In3Sb2 (space group No. 164)
functional: r2SCAN+rVV10
states at Fermi level with spin-orbit coupling: 0.34 per eV per atom

Ba2CaSi4B2O14 (space group No. 121), (101) surface plane, outermost layer SiO, subsurface O, from the bulk band edges
functional: r²SCAN
surface electron affinity: 0.68 eV

Sc8In2AlGa (space group No. 44)
functional: r²SCAN
volume: 22.0 Å³/atom

CsFeMo2O8 (space group P-3)
functional: r2SCAN+U
highest mode slope: -4.5 cm-1/GPa
highest mode Gruneisen parameter: -0.07
least Gruneisen parameter of modes from 50 cm-1: -0.07
bulk modulus: 15 GPa

Ca3GeN3 (space group No. 148), n-type carriers
functional: r2SCAN with spin–orbit coupling
remark: The undoped crystal's own electrons and holes change the coefficient by 10 μV/K or more up to 10¹⁹ per cm³ at 900 K, and the second set's often at heavier doping and lower temperature too. Those values hang on the gap, and on giving electrons and holes the same relaxation time. r2SCAN usually makes a gap too narrow. HSE06 gives these bands a gap of 1.26 eV
highest power factor over relaxation time (300 K): 4.1 ×10¹⁰ W/(m K² s)
highest power factor over relaxation time (600 K): 10 ×10¹⁰ W/(m K² s)
highest power factor over relaxation time (900 K): 17 ×10¹⁰ W/(m K² s)

sulvanite-type Cu3NbS4, bands: hse06, direction: fastest, kelvin: 300, field: 100, length: 50, deformation: 1.93
functional: ensemble Monte Carlo (on r2SCAN's valleys corrected by HSE06, with an input set by hand)
remark: with an input chosen by hand
maximum drift velocity of electrons: 0.33 10⁷ cm/s
field at which electrons reach 90% of their maximum velocity: 260 kV/cm
fall of the electrons' velocity between the field of its maximum and twice that field: 5 %
drift velocity of electrons at 100 kV/cm: 0.21 10⁷ cm/s
mean energy of electrons at 100 kV/cm: 0.056 eV
mean velocity of electrons over their first 50 nm at 100 kV/cm: 0.20 10⁷ cm/s

K4MgW3O12 (space group No. 2)
functional: r²SCAN
hole mass (at 13° from [10−1]): 35 m_e
hole mass (at 20° from b): 36 m_e

Ni6RhGe (space group No. 12)
functional: r²SCAN
formation energy: -0.08 eV/atom

CrWO4 (space group No. 14)
functional: r2SCAN+U
calculated least direct gap: 0.84 eV
calculated band gap with spin-orbit coupling: 0.34 eV

Ni4Si (space group No. 87)
functional: r²SCAN
shear modulus: 70 GPa
Young's modulus: 191 GPa

HfV2H4 (space group No. 88)
functional: r²SCAN
unscreened plasma energy of free electrons: 3.18 eV
least unscreened plasma energy over polarisations: 2.86 eV
lowest plasmon: 21.81 eV
sunlight absorbed by an opaque piece: 40 %
daylight through a 10 nm film: 18 %
width of hyperbolic range: 0.00 eV

Tl2Pb2S3 (space group No. 12), +1% biaxial strain in the (001) plane
functional: BEEF-vdW
calculated band gap: 0.82 eV

Sc2Ti3Sn4 (space group No. 14)
functional: r²SCAN
formation energy: -0.54 eV/atom

C6H8Al2O4 (space group No. 2), +2% uniaxial strain along [001]
functional: G0W0+BSE
binding energy of the lowest direct exciton: 1.380 eV
energy of the lowest bright exciton: 4.415 eV
refractive index at 589 nm with excitons: 1.773

NbAuLi (space group No. 67), at 9 GPa
functional: r²SCAN
lowest optical phonon at the zone centre (negative if imaginary): 50.56 cm⁻¹

RbPN2 (space group No. 140)
functional: LDA
volume: 18.5 Å³/atom

CaUPd6 (space group No. 123)
functional: r²SCAN
resistivity times mean free path along worst axis: 39.0 ×10⁻¹⁶ Ω m²

Sr3AlO4F (space group No. 140), (100) surface plane, outermost layer Sr, subsurface 2 O, from the bulk band edges
functional: HSE
remark: The ionisation energy lies outside the usual range, so it may be wrong; The electron affinity lies outside the usual range, so it may be wrong
surface electron affinity: -3.96 eV

Ti3SiN2 (space group No. 194)
functional: r²SCAN
density of states within about 0.4 eV of the Fermi level: 0.378 states/eV per atom

ZnTa2N4 (space group No. 227)
functional: HSE06 with spin–orbit coupling
undoped carriers of each sign (600 K): 9.2e+14 per cm³
undoped carriers of each sign (900 K): 7.2e+16 per cm³

Ba2MgAg6Al (space group R-3m)
functional: r²SCAN
resistivity times mean free path along worst axis: 30.5 ×10⁻¹⁶ Ω m²

hexagonal CuAlO2 (10-10)/GaP (110) interface
functional: r2SCAN+rVV10
work of separation: 0.75 J/m²
shortest distance across: 2.03 Å
interface dipole: -0.44 eV

K2WCl2F4 (space group No. 12)
functional: r2SCAN+U
field gradient Vzz (K): 1.31 ×10²¹ V/m²
field gradient's asymmetry (K): 0.78
quadrupole coupling size (K): 1.91 MHz
highest NQR line (K): 1.05 MHz
field gradient Vzz (W): 10.0 ×10²¹ V/m²
field gradient's asymmetry (W): 0.34

Cs2CuMnS4 (space group No. 70)
functional: r2SCAN+rVV10
site moments (Cu): -0.09 μB
site moments (Mn): 2.10 μB
site moments (S): -0.04 μB

FeIr5 (space group No. 189)
functional: r²SCAN
largest spin moment within a sphere: 3.20 μB

LaRh2 (100)/cubic C (100) interface
functional: r2SCAN+rVV10
shortest distance across: 1.91 Å

AgYZn4 (space group No. 191)
functional: optPBE-vdW
density of states within about 0.2 eV of the Fermi level: 0.463 states/eV per atom

LiGa(SeO4)2 (space group No. 12)
functional: r²SCAN
quadrupole coupling size (Ga): 14.2 MHz
highest NQR line (Ga): 7.23 MHz
field gradient Vzz (Se): -6.36 ×10²¹ V/m²
field gradient's asymmetry (Se): 0.38

Pr6Zn5 (space group I4/mmm)
functional: r²SCAN
remark: 4f moments left out; the magnetic order is undecided
net magnetic moment: 0.06 μB/atom

KBa2SrCrTiRu2O12 (space group No. 160)
functional: r²SCAN
formation energy: -2.41 eV/atom

rutile TiO2 (space group No. 136), platinum dopant on a titanium site
functional: r2SCAN with HSE06 band edges
zero phonon line (electron capture at charge +1): 2.59 eV
relaxation energy (electron capture at charge +1): 0.50 eV
mean phonon energy (electron capture at charge +1): 82 meV
lower bound on the Huang Rhys factor (electron capture at charge +1): 6.1
classical barrier to nonradiative capture (electron capture at charge +1): 2.17 eV
emission peak if radiative (electron capture at charge +1): 2.09 eV

PbSnSeS (space group Pmm2), +3% biaxial strain in the (100) plane
functional: AM05
volume: 27.6 Å³/atom